DFT results

Within vdW-DF-cx, InGaBi2 (space group R-3m) is found to have a unit-cell volume (hexagonal axes) of 341.8 Å³ and a number of formula units Z of 3.
Within LDA, chalcopyrite copper indium diselenide (space group No. 122) is found to have a cell volume (16 atoms) of 383.4 Å³.
Within r2SCAN+D4, calcite calcium carbonate (space group No. 167) is found to have a volume of the conventional unit cell (hexagonal axes, Z = 6) of 364.5 Å³.
Within PBEsol, Bi₂P₂Se₃ (space group No. 166) is found to have a unit-cell volume (hexagonal axes, 21 atoms) of 481.2 Å³ and a volume per atom of 22.91 Å³.